Calculated properties

Sr3PdIrO6 (No. 15) by DFT (r2SCAN) -> unit-cell volume (44 atoms) 624.8 Å³, volume per atom 14.20 Å³
monoclinic NaSbS2 by DFT (r2SCAN) -> unit cell volume (Z = 4) 389.1 Å³
GaPSSe3 (P1) by AM05 -> conventional cell volume (Z = 1) 154.9 Å³
FeCo2Pt (No. 10) by optB86b-vdW -> cell volume 49.10 Å³, number of atoms in the cell 4, volume per atom 12.28 Å³
NaBaAgSnS4 (No. 82) by DFT (r2SCAN) -> cell volume V (16 atoms) 413.5 Å³
Ca2BiSb2 (No. 71) by rev-vdW-DF2 -> unit cell volume (10 atoms) 311.2 Å³
Y2PdSn (No. 11) by DFT (r2SCAN) -> unit cell volume (Z = 2) 202.3 Å³
beta-CdUO4 by r2SCAN+D4 -> unit cell volume 169.7 Å³, number of atoms in the cell 12, volume per atom 14.14 Å³
RbInAsH (No. 156) by WC -> unit cell volume (4 atoms) 102.3 Å³
CuSnSb2 (No. 122) by WC -> unit cell volume 475.0 Å³, number of formula units Z 4
tetragonal LaVO4 (I41/amd) by DFT (r2SCAN) -> volume of the unit cell 364.8 Å³, number of formula units Z 4, volume per atom 15.20 Å³
hexagonal close-packed Lu by vdW-DF2 -> unit cell volume 60.16 Å³, number of atoms in the cell 2
C3H10N2O3 (No. 14) by r2SCAN+rVV10 -> unit-cell volume (Z = 4) 534.2 Å³
Mg2Hf3Zr2O12 (No. 2) by DFT (PBE) -> cell volume 226.3 Å³, number of atoms in the cell 19
CsTlTe3 (No. 44) by r2SCAN+rVV10 -> cell volume V 385.3 Å³, number of atoms in the cell 10, volume per atom 38.53 Å³
Nb2Pd (No. 129) by MS-B86bl -> unit-cell volume 101.2 Å³, number of atoms in the cell 6, volume per atom 16.86 Å³